With r²SCAN+rVV10, we obtain for AuYCaTe$_{3}$ (Pnma) a 4d-projected electron count per Y site in the occupied bands of 1.9, a 5d-projected electron count per Au site in the occupied bands of 9.8, an occupied Au 5d band centre relative to the VBM of -4.35 eV, a 5s-projected electron count per Te site in the occupied bands of 1.8, an occupied Te 5s band centre relative to the VBM of -11.22 eV and a 5p-projected electron count per Te site in the occupied bands of 4.8.